DFT results

## Ga1 W1 Zn2 (P4/mmm)
PBEsol results
unit cell volume (Z = 1): 56.48 Å³

## Co1 Zn3 (P6_3/mmc)
r²SCAN results
unit cell volume (Z = 2): 102.6 Å³

## Al1 Hf4 In1 N2 (Amm2)
r²SCAN results
unit cell volume: 257.4 Å³
number of formula units Z: 2
volume per atom: 16.09 Å³

## ordered InAs0.5P0.5 (P3m1)
PET-OMat-S (machine-learned potential) results
unit cell volume (4 atoms): 112.1 Å³

## CaLa4Te7 (P-3m1)
r2SCAN+rVV10 results
unit cell volume (12 atoms): 461.0 Å³
volume per atom: 38.42 Å³

## Ga1 Li1 S1 Te1 (Pna2_1)
r²SCAN results
unit cell volume (Z = 4): 398.6 Å³

## wurtzite InN (P63mc)
vdW-DF-cx results
unit cell volume: 62.51 Å³
number of formula units Z: 2
volume per atom: 15.63 Å³

## Hf3ZrO8 (P-1)
r2SCAN+rVV10 results
unit cell volume: 264.9 Å³
number of formula units Z: 2

## Hf1 In1 Ti2 (P4/mmm)
r²SCAN results
unit cell volume: 77.60 Å³
number of formula units Z: 1

## Hg4 Mg2 S1 Te5 (P3m1)
r2SCAN+rVV10+SOC results
unit cell volume (12 atoms): 387.9 Å³

## HfNi4As4 (I4/mmm)
r2SCAN+rVV10 results
unit cell volume (Z = 2): 285.5 Å³
volume per atom: 15.86 Å³

## Np1 O10 P2 Ra2 (C2/m)
r2SCAN+U results
unit cell volume: 495.3 Å³
number of atoms in the cell: 30